Calculated properties

C (carbon) [Fd-3m, no. 227], +1.6% biaxial strain in the (001) plane, other dimensions held / AIREBO (force field) / strain energy E<sub>s</sub> 10.59 meV per atom / average in-plane normal stress (+ tensile, − compressive) 18.07 GPa
C54 TiSi2 [Fddd], -2% biaxial strain in the (001) plane / MACE-MPA-0 (machine-learned potential) / strain energy E<sub>s</sub> 9.935 meV per atom / average in-plane normal stress (+ tensile, − compressive) -6.029 GPa